{"compound": "monoclinic Ag₆Pt₅", "space_group": "#8", "system": "neutral missing Pt atom (next to 7 Ag and 5 Pt), 33-atom host supercell", "method": "DFT (r2SCAN)", "D(E) averaged from about 0.4 eV below to about 0.4 eV above E_F [states/eV per atom]": 0.523}
{"compound": "Hf3PdNiAuAl3", "space_group": "P3", "method": "MS0", "D(E) averaged from about 0.4 eV below to about 0.4 eV above E_F [states/eV per atom]": 0.544}
{"compound": "rhombohedral SnAu₂Ba", "space_group": "#166", "system": "Cu at the Au position, 1 in every 16 substituted", "method": "r2SCAN+SOC", "D(E) averaged from about 0.4 eV below to about 0.4 eV above E_F [states/eV per atom]": 0.423}
{"compound": "tetragonal Ni₄MgAs₂", "space_group": "#136", "system": "neutral missing As atom, 28-atom host supercell", "method": "DFT (r2SCAN)", "D(E) averaged from about 0.4 eV below to about 0.4 eV above E_F [states/eV per atom]": 0.610}
{"compound": "TiCoSi4", "space_group": "R-3m", "system": "Ni substituting for Si (6-fold site), 1 in 16", "method": "DFT-PBEsol", "D(E) averaged from about 0.4 eV below to about 0.4 eV above E_F [states/eV per atom]": 0.449}
{"compound": "hexagonal Ir₃Sc₅", "space_group": "#193", "system": "neutral O interstitial, 32-atom host supercell", "method": "TM", "D(E) averaged from about 0.4 eV below to about 0.4 eV above E_F [states/eV per atom]": 0.748}
{"compound": "AgPd11Cu4B2", "space_group": "P4/mmm", "system": "middle pair", "method": "DFT (r2SCAN)", "D(E) averaged from about 0.4 eV below to about 0.4 eV above E_F [states/eV per atom]": 0.438}
{"compound": "triclinic Ag₄AuPdLa₂", "space_group": "#1", "system": "P1 ordered phase, 33% dissimilar pairs", "method": "hybrid DFT (HSE06)", "D(E) averaged from about 0.4 eV below to about 0.4 eV above E_F [states/eV per atom]": 0.332}
{"compound": "tetragonal AgRhMg₅", "space_group": "#123", "system": "Ru at the Rh position, 1 in every 4 substituted", "method": "BEEF-vdW", "D(E) averaged from about 0.4 eV below to about 0.4 eV above E_F [states/eV per atom]": 0.418}
{"compound": "monoclinic ZrCu₂Te₃", "space_group": "#11", "method": "DFT (LDA)", "D(E) averaged from about 0.4 eV below to about 0.4 eV above E_F [states/eV per atom]": 0.176}
{"compound": "orthorhombic ordered BaIn₃.₅Al₀.₅", "space_group": "#21", "system": "Hg at the In position (site 1 of 5), 1 in every 21 substituted", "method": "BLYP", "D(E) averaged from about 0.4 eV below to about 0.4 eV above E_F [states/eV per atom]": 0.312}
{"compound": "V2AlC MAX phase", "space_group": "P63/mmc", "system": "Ir substituting for V, 1 in 16", "method": "r2SCAN+SOC", "D(E) averaged from about 0.4 eV below to about 0.4 eV above E_F [states/eV per atom]": 0.544}
{"compound": "Pb5Si3", "space_group": "Amm2", "method": "HISS", "D(E) averaged from about 0.4 eV below to about 0.4 eV above E_F [states/eV per atom]": 0.325}
{"compound": "triclinic Cu₆Pt₅Ni₃Co₂", "space_group": "#1", "system": "P1 ordered phase, 62% dissimilar pairs", "method": "hybrid DFT (HSE06)", "D(E) averaged from about 0.4 eV below to about 0.4 eV above E_F [states/eV per atom]": 0.306, "spin polarization near the Fermi level [%]": -15.41, "largest atomic spin magnetic moment [μ_B]": 2.357}
{"compound": "CuAl2-type In₂Ag", "system": "Ti at the In position, 1 in every 16 substituted", "method": "HSEsol", "remark": "doubtful: the cell isn't fully relaxed", "D(E) averaged from about 0.4 eV below to about 0.4 eV above E_F [states/eV per atom]": 0.357, "spin polarization near the Fermi level [%]": 6.70, "total spin moment per cell [μ_B]": 1.655, "largest atomic spin magnetic moment [μ_B]": 1.534}
{"compound": "orthorhombic MnGaCu₂Se₄", "space_group": "#39", "method": "SOGGA11", "remark": "not the ground state", "D(E) averaged from about 0.4 eV below to about 0.4 eV above E_F [states/eV per atom]": 0.388, "spin polarization near the Fermi level [%]": 49.68, "largest atomic spin magnetic moment [μ_B]": 3.937}
{"compound": "rhombohedral AlZr₂N", "space_group": "#166", "system": "neutral missing Zr atom, 52-atom host supercell", "method": "DFT-PBEsol", "D(E) averaged from about 0.4 eV below to about 0.4 eV above E_F [states/eV per atom]": 0.401}
{"compound": "cubic AlCoRuTa", "space_group": "#216", "method": "DFT (LDA)", "D(E) averaged from about 0.4 eV below to about 0.4 eV above E_F [states/eV per atom]": 0.785, "spin polarization near the Fermi level [%]": 8.24, "largest atomic spin magnetic moment [μ_B]": 0.279}
{"compound": "NiAs-type SnIr", "space_group": "#194", "system": "Mn at the Ir position, Mn doping level: 16.7%", "method": "DFT (r2SCAN)", "D(E) averaged from about 0.4 eV below to about 0.4 eV above E_F [states/eV per atom]": 0.461, "spin polarization near the Fermi level [%]": -16.30, "total spin moment per cell [μ_B]": 3.941, "largest atomic spin magnetic moment [μ_B]": 3.990}
{"compound": "isoferroplatinum (FePt₃)", "method": "AM05", "D(E) averaged from about 0.4 eV below to about 0.4 eV above E_F [states/eV per atom]": 1.148, "spin polarization near the Fermi level [%]": -40.38, "largest atomic spin magnetic moment [μ_B]": 3.230, "expt.": "ordered moment = 3.3 μB (for Fe)"}
{"compound": "hexagonal Mo₂NbTiN₄", "space_group": "#187", "system": "neutral Nb-on-Mo antisite, 32-atom host supercell", "method": "DFT-PBEsol", "D(E) averaged from about 0.4 eV below to about 0.4 eV above E_F [states/eV per atom]": 0.391}
{"compound": "orthorhombic InZr₂", "space_group": "#63", "method": "r2SCAN+SOC", "D(E) averaged from about 0.4 eV below to about 0.4 eV above E_F [states/eV per atom]": 0.950}
{"compound": "Nb2Se3", "space_group": "P21/m", "method": "hybrid DFT (HSE06)", "D(E) averaged from about 0.4 eV below to about 0.4 eV above E_F [states/eV per atom]": 0.322}
{"compound": "tetragonal TaZrSi", "space_group": "#139", "method": "HSEsol", "D(E) averaged from about 0.4 eV below to about 0.4 eV above E_F [states/eV per atom]": 0.391}
{"compound": "monoclinic Mo₃CrV₈", "space_group": "#12", "system": "+1.5% equibiaxial strain in (100)", "method": "DFT-PBEsol", "D(E) averaged from about 0.4 eV below to about 0.4 eV above E_F [states/eV per atom]": 1.189, "E(ε) − E(0) [meV atom⁻¹]": 5.222, "avg. in-plane stress (+ = tension) [GPa]": 3.856}
{"compound": "tetragonal ordered Ca₃Mg₀.₅Cd₁.₅Ga", "space_group": "#107", "method": "DFT (LDA)", "D(E) averaged from about 0.4 eV below to about 0.4 eV above E_F [states/eV per atom]": 0.599}
{"compound": "tetragonal Rh₄TiMg₃", "space_group": "#123", "system": "neutral missing Mg atom (site 1 of 3), 32-atom host supercell", "method": "TM", "D(E) averaged from about 0.4 eV below to about 0.4 eV above E_F [states/eV per atom]": 0.497}
{"compound": "tetragonal Ru₄MnGe₃", "space_group": "#139", "method": "optB88-vdW", "D(E) averaged from about 0.4 eV below to about 0.4 eV above E_F [states/eV per atom]": 0.503, "largest atomic spin magnetic moment [μ_B]": 3.021}
{"compound": "tetragonal Al₂ScLa", "space_group": "#123", "method": "hybrid DFT (HSE06)", "D(E) averaged from about 0.4 eV below to about 0.4 eV above E_F [states/eV per atom]": 0.431, "G_Hill [GPa]": 39.44, "VRH Young's modulus [GPa]": 97.99, "elastic constant C11 [GPa]": 80.07, "elastic constant C12 [GPa]": 56.21, "elastic constant C13 [GPa]": 47.45}
{"compound": "rhombohedral Ta₂NbV₂C₅", "space_group": "#166", "system": "neutral vanadium-on-Ta antisite, 40-atom host supercell", "method": "DFT (r2SCAN)", "remark": "doubtful: the cells may differ in a second way, such as a distortion that only some of them made, so their differences needn't come from the stated change", "D(E) averaged from about 0.4 eV below to about 0.4 eV above E_F [states/eV per atom]": 0.401}
{"compound": "monoclinic Y₆As₃TeS₂", "space_group": "#12", "system": "neutral missing As atom (site 1 of 2), 36-atom host supercell", "method": "hybrid DFT (HSE06)", "D(E) averaged from about 0.4 eV below to about 0.4 eV above E_F [states/eV per atom]": 0.335}
{"compound": "cubic MgBa₃O", "space_group": "#221", "system": "Sn at the Mg position, 1 in every 8 substituted", "method": "AM05", "D(E) averaged from about 0.4 eV below to about 0.4 eV above E_F [states/eV per atom]": 0.883}